cubic BAs (F-43m), (100) surface, ending in half a plane of As over B; r2SCAN; shift of the outer As atoms toward the vacuum, relative to the slab midplane: 0.33 Å